Simulation summary

Within r2SCAN+D3(BJ), SnVS4 (P2/m) is found to have a conventional cell volume of 122.7 Å³, a number of formula units Z of 1 and a volume per atom of 20.44 Å³.
Sc2(CN2)3 (C2/m) was studied in r2SCAN+rVV10, where its unit cell volume equals 281.8 Å³ and its number of atoms in the cell equals 22.
GeSi3 (R-3m) was studied in hybrid DFT (HSE06), where its unit cell volume (hexagonal axes) equals 497.8 Å³ and its number of formula units Z equals 6.
Li2HfSSe2 (C2/m) was studied in DFT (r2SCAN), where its conventional cell volume equals 500.7 Å³, its number of atoms in the cell equals 24 and its volume per atom equals 20.86 Å³.
Al3BN3P (P3m1) was studied in DFT (r2SCAN), where its unit cell volume (8 atoms) equals 87.41 Å³.
Within DFT-PBEsol, SnGeSi8 (Imm2) is found to have a cell volume V of 430.6 Å³, a number of formula units Z of 2 and a volume per atom of 21.53 Å³.
Within r2SCAN+rVV10, RbNaS (P4/nmm) is found to have a unit cell volume of 163.3 Å³ and a number of formula units Z of 2.
Within DFT (r2SCAN), MnRhCoSi (F-43m) is found to have a unit-cell volume of 194.7 Å³, a number of atoms in the cell of 16 and a volume per atom of 12.17 Å³.
Ba3SrZr2Nb2O12 (I4mm) was studied in DFT-PBEsol, where its unit cell volume (40 atoms) equals 557.2 Å³.
Zr4Nb4C3N5 (P4mm) was studied in DFT (r2SCAN), where its cell volume equals 186.6 Å³, its number of formula units Z equals 1 and its volume per atom equals 11.66 Å³.
Within DFT-PBEsol, Ag2CS3 (P21/m) is found to have a volume of the conventional unit cell of 240.4 Å³ and a number of formula units Z of 2.
Within DFT (r2SCAN), In3Zr9N10 (P-3m1) is found to have a volume of the unit cell of 311.1 Å³, a number of formula units Z of 1 and a volume per atom of 14.14 Å³.